DFT results

Y6Si2TeSe3 (space group C2/m) was studied in DFT-HSE06, where its computed band gap Eg equals 0.0 eV. A silver antisite on the bismuth site in InBi2AgS5 (space group Cmc21) (site 4a: 0 0.35 0.28) was studied in r²SCAN with HSE06 band edges (remark: further charges may be stable), where its (0/2−) transition level above the valence band equals 0.52 eV and its (0/2−) transition level below the conduction band equals 1.34 eV.